First-principles data

F$_2$O$_6$S$_2$Zn in P-3 by r2SCAN+rVV10 → electron density of states mass 0.63 m_e, effective density of conduction states at 300 K 1.2e+19 per cm³, distance to the next conduction band 2.16 eV, hole mass 3.8 m_e, hole density of states mass 16 m_e, effective density of valence states at 300 K 1.6e+21 per cm³
MnP-type MoAs in Pnma by r²SCAN → resistivity at 300 K (a) 47 μΩ cm, resistivity at 300 K (b) 50 μΩ cm, resistivity at 300 K (c) 86 μΩ cm